{"compound": "BaTb2ZnO5", "space_group": "Pnma", "method": "DFT (r2SCAN)", "rms displacement at 298 K (Zn, a) [Å]": 0.076, "rms displacement at 298 K (Zn, b) [Å]": 0.076, "rms displacement at 298 K (Zn, c) [Å]": 0.065, "rms displacement at 298 K (O, a) [Å]": 0.083, "rms displacement at 298 K (O, b) [Å]": 0.086, "rms displacement at 298 K (O, c) [Å]": 0.086}
{"compound": "BaGe(AsO4)2", "space_group": "C2/m", "method": "DFT (r2SCAN)", "rms displacement at 298 K (As, a) [Å]": 0.074, "rms displacement at 298 K (As, b) [Å]": 0.066, "rms displacement at 298 K (As, c) [Å]": 0.071, "rms displacement at 298 K (O, a) [Å]": 0.100, "rms displacement at 298 K (O, b) [Å]": 0.107, "rms displacement at 298 K (O, c) [Å]": 0.094}